formula, space group, functional, largest site-resolved magnetic moment [μB], net magnetization [T], FM stabilisation energy against the most favourable competing order [meV per magnetic atom]
MnZrSe3, Fddd, r²SCAN+rVV10, 4.32, 0.00, -42
BaMo2O4, "Pnma, #62", r²SCAN+U, 1.76, 0.00, -46